formula; space group; case; theory; result
Cu2O14Sr9Zn4; No. 12; at a temperature of 600 K; r2SCAN meta-GGA; "a-axis phonon thermal conductivity κ_ph 1.8 W/(m·K); b-axis lattice thermal conductivity 2.3 W/(m·K); lattice thermal conductivity along the c axis 1.5 W/(m·K)"
Ba2Fe10NiO22Sn2; No. 164; at a temperature of 600 K; r2SCAN+U; "a-axis phonon thermal conductivity κ_ph 2.9 W/(m·K); b-axis lattice thermal conductivity 2.9 W/(m·K); lattice thermal conductivity along the c axis 1.7 W/(m·K)"
EuHfS3; No. 62; at a temperature of 300 K; r2SCAN meta-GGA; "phononic part of the thermal conductivity 2.4 W/(m·K); κ_lat without phonon-isotope scattering 2.4 W/(m·K); κ_lat (grain size 100 nm) 1.8 W/(m·K); lattice contribution to the thermal diffusivity 1.4 mm²/s; ρc_v 1.70 MJ/(m³ K); anharmonic phonon linewidth as a percentage of phonon frequency (weighted by heat capacity) 2.4"
Ag2O3; No. 43; at a temperature of 300 K; r2SCAN meta-GGA; "phononic part of the thermal conductivity 24 W/(m·K); κ_lat without phonon-isotope scattering 24 W/(m·K); κ_lat (grain size 100 nm) 12 W/(m·K); lattice contribution to the thermal diffusivity 9.1 mm²/s; ρc_v 2.59 MJ/(m³ K); anharmonic phonon linewidth as a percentage of phonon frequency (weighted by heat capacity) 0.54"